Calculated properties

TiCuAgTe3 (C2/m, no. 12) by hybrid DFT (HSE06) → calculated minimum direct energy gap 0.71 eV, bandgap calculated with spin–orbit coupling (SOC) 0.45 eV, calculated minimum direct band gap with spin-orbit coupling 0.63 eV
chalcopyrite silver indium telluride by hybrid DFT (HSE06) → calculated minimum direct energy gap 0.99 eV [observed: smallest direct gap 1.12 eV (300 K, absorption)]
InScCsCl6 (P312, no. 149) by hybrid DFT (HSE06) → calculated minimum direct energy gap 1.09 eV
lithium pyrosilicate (P-421m, no. 113) by hybrid DFT (HSE06) → calculated minimum direct energy gap 6.91 eV, bandgap calculated with spin–orbit coupling (SOC) 6.71 eV
MnMg4Te4Se (I-4, no. 82) by hybrid DFT (HSE06) → calculated minimum direct energy gap 3.20 eV, bandgap calculated with spin–orbit coupling (SOC) 3.01 eV
SnMgCu2Te4 (I-42m, no. 121) by hybrid DFT (HSE06) → calculated minimum direct energy gap 0.93 eV
InNaTe2 (I4/mcm, no. 140) by r²SCANh → calculated minimum direct energy gap 1.69 eV
Ta2VO6 (Pbcn) by hybrid DFT (HSE06) → calculated minimum direct energy gap 2.04 eV
La3YO6 (Ia-3) by hybrid DFT (HSE06) → calculated minimum direct energy gap 4.80 eV, bandgap calculated with spin–orbit coupling (SOC) 4.54 eV, theoretical density 5.75 g cm⁻³, energy relative to competing phases 21 meV atom⁻¹
ZrLa2S5 (Pnma, no. 62) by r²SCANh → calculated minimum direct energy gap 1.96 eV
Bi2PbSe4 (R-3m, no. 166) by hybrid DFT (HSE06) → calculated minimum direct energy gap 0.90 eV, bandgap calculated with spin–orbit coupling (SOC) 0.21 eV, calculated minimum direct band gap with spin-orbit coupling 0.21 eV [observed: band gap 0.32 eV]
CuBaRbCl4 (P21/m, no. 11) by hybrid DFT (HSE06) → calculated minimum direct energy gap 4.43 eV, bandgap calculated with spin–orbit coupling (SOC) 4.37 eV